CoErB₄ (Pbam, no. 55), double counting: fixed, bands: r2scan, kelvin: 600, wavelength: 5000 by r2SCAN+DMFT at 600 K with a fixed double counting (remark: 4f levels left out) -> paramagnetic gap from the DMFT optics calculation 0.0 eV, DMFT-calculated reflectivity R at λ = 5000 nm 80 %, α_DMFT(λ = 5000 nm) 21.0 per μm, ratio of DMFT to DFT optical spectral weight up to 0.5 eV 93 %, α_sol (flat surface, DMFT) 53 %, daylight transmittance of a 10 nm film of the metal from dynamical mean-field theory 31 %